La6InAgZn4 (#139); DFT-PBEsol; unit cell volume: 625.8 Å³; number of formula units Z: 2